Simulation summary

DFT-PBE predicts that NiVSi in F-43m has a unit-cell volume (12 atoms) of 164.7 Å³ and a volume per atom of 13.72 Å³.